First-principles data

Crystal	Space group	Theory	Average volume per atom [Å³/atom]
monoclinic MgHg3S4	C2/m, #12	LDA	20.1